{"compound": "MnScGaS4", "space_group": "Pnma, no. 62", "system": "at 300 K", "method": "r²SCAN", "wavenumber below which vibrational modes carry 50% of the heat current [cm-1]": 43, "wavenumber below which vibrational modes carry 90% of the heat current [cm-1]": 123}